Simulation summary

CoPdB [Fdd2] by r²SCAN + spin-orbit coupling → orbital moment per Co atom (M ∥ a) 0.025 μ_B, orbital moment per Pd atom (M ∥ a) 0.001 μ_B, orbital moment μ_L of Pd for b-axis magnetisation 0.004 μ_B
Be3Hg2Se3 [Pmm2, No. 25] by r²SCAN+rVV10 → magnetic moment per atom 0.00 Bohr magnetons per atom
Sn6SiO8 [P6_3mc, No. 186] by r2SCAN (remark: has imaginary modes) → ε_∞ 5.13, refractive index n 2.27, birefringence 0.034, reflectivity below the band gap 0.150, electronic polarisability 38.0 Å³ per formula unit, wavenumber of the highest-lying longitudinal polar phonon 873 cm⁻¹
a-As–Te–S (5 at.% As, 58 at.% Te and 37 at.% S) by r²SCAN+rVV10 (remark: a learned potential made the glass; this method failed its lab check; its conductivities tend to be low) → κ_AF(100 K) 0.133 W/mK, κ_AF(150 K) 0.139 W/mK, κ_AF(200 K) 0.141 W/mK, κ_AF(250 K) 0.142 W/mK, κ_AF(400 K) 0.144 W/mK, κ_AF(500 K) 0.144 W/mK
MnHgSe2 [R3m, No. 160] by r2SCAN (remark: not the ground state) → D(E) averaged from about 0.2 eV below to about 0.2 eV above E_F 0.027 states/eV per atom, spin polarisation of the electronic states near the Fermi level 85.27 %, highest spin magnetic moment among all atomic sites 4.535 μ_B
GaFeGe [Fddd, No. 70] by r2SCAN → log-log slope of magnetic moment versus volume 2.54, K 103 GPa
MnTaHf [Imma, No. 74] by r2SCAN → C44 76.1 GPa, C55 38.6 GPa, C66 76.6 GPa
Ti2MgO4 [P1, No. 1] by HSE06 → calculated electronic band gap 1.46 eV
Ru2Sr2Si2B [C2/m, No. 12] by r2SCAN → C11 165 GPa, C12 42.4 GPa, C13 23.0 GPa, C22 176 GPa, C23 37.3 GPa, C33 91.5 GPa
TaTiSi2Sb2 [P4mm, No. 99], Sb-121 Mossbauer data by r2SCAN → site-averaged isomer shift δ_IS (rel. to InSb) 0.39 mm/s
WCrZn2N4 [P3m1, No. 156], superlattice, 1/1 stacking by WC → calculated electronic band gap 0.00 eV
cubic antiperovskite MgNi3C by r2SCAN → maximum zone-centre vibrational frequency of the computational cell 685.3 cm⁻¹
InAu3Pd3 [R-3m, No. 166] by r2SCAN → Pd 4d PDOS at E_F (states/eV/Pd atom) 0.24, Au 5d PDOS at E_F (states/eV/Au atom) 0.081, In 5s PDOS at E_F (states/eV/In atom) 0.095, In 5p PDOS at E_F (states/eV/In atom) 0.28
BiSrAsO5 [P-1, No. 2], Cl-for-O substitution (Cl_O) (site 5 of 5), 1 out of 30 by r2SCAN → net magnetic moment of the simulation cell (spin only) 1 μ_B, highest spin magnetic moment among all atomic sites 0.166 μ_B
C4H4N8O2 [P2_1/c, No. 14], +2.4% strain applied along the [001] axis by vdW-DF2 → calculated lowest direct bandgap 2.361 eV
BeZnGe2N4 [I-42m, No. 121] by r2SCAN → volume 10.2 Å^3/atom
BeCo2 (211) [I4/mcm, No. 140] by r2SCAN → γ_surf 2.50 J m-2
Au2TlRbS2 [Amm2, No. 38] by r²SCAN+rVV10 → formation enthalpy -0.56 eV/atom
MgZnTe2 [R3m] by r²SCAN+rVV10 → ab-plane hole mass 0.50 m0, effective mass of holes in the c direction 1.7 m0
VS2/1L ZrSe3 by r²SCAN+rVV10 → unrelaxed separation energy per unit area 0.315 J m-2, interlayer distance 3.30 Å, contact work function 5.67 eV, E_vac(with sheet) − E_vac(without sheet) -0.171 eV
AuCa5Si2 [I4/mcm, No. 140] by r2SCAN → λ_dip (reflectance) 590 nm, reflectance R(λ_dip) 39 %
Li2SiSb [P4/mmm, No. 123] by r2SCAN → ρ 3.84 g cm⁻³, energy above the convex hull of competing phases 262 meV per atom, E_coh 2.83 eV/atom, DOS(E_F) 0.28 per eV per atom
FeIr2Cu [C2/m] by r²SCAN + spin-orbit coupling → orbital moment μ_L of Fe for b-axis magnetisation 0.080 μ_B
β-plumbic oxide [P4_2/mnm, No. 136], uniaxial strain ∥ [100]: +1.5%, transverse dimensions constant by MACE-MPA-0 (machine-learned potential) → lowest optical-branch frequency at the BZ center (negative for an imaginary mode) 79.70 cm⁻¹
ordered Cd0.25Zn0.75Se [P-43m, No. 215], H interstitial (H_i) by HSE06 → (-1/+1) thermodynamic transition level above the valence band edge 1.75 eV, (-1/+1) thermodynamic transition level below the conduction band edge 0.34 eV
ordered Cd0.75Zn0.25Se0.75Te0.25 [Cm, No. 8], -1.5% strain applied along the [100] axis by HSE06 (remark: without LO-TO splitting) → maximum zone-center phonon frequency (no LO-TO splitting) 195 cm⁻¹
CeSi2 [I41/amd] by PBEsol → ρ 5.661 g cm⁻³, mean NN distance 2.590 Å, lattice parameter along the a axis 4.045 Å, unit cell dimension c 14.08 Å, mean distance between the cerium site and the 12 closest atoms 3.093 Å [expt.: density 5.31 g/cm³ (tetragonal, 298 K), a = 4.175 Å (ThSi2 type, X-ray diffraction)]
Al2Mg4Th [P4_2/mnm, No. 136] by r2SCAN → magnetic moment per atom 0.00 Bohr magnetons per atom
CrSc2Tl3S6 [C2/m, No. 12] by r2SCAN → ΔE_hull 28 meV per atom, E_coh 4.28 eV/atom, ρ 5.85 g cm⁻³, E_form (SOC) -1.283 eV/atom
LuScVFe3 [R3m] by r2SCAN → largest local moment 2.46 μ_B, spontaneous magnetization 0.33 T, absolute spin polarisation at the Fermi level 12 %
Al3Ni3ZrSc2 [Amm2, No. 38] by r2SCAN → R(450 nm) 56 %, R(550 nm) 59 %, R(633 nm) 56 %, R(650 nm) 56 %
TiP-type zirconium monophosphide by linear response in PBEsol → λ_e-ph 0.22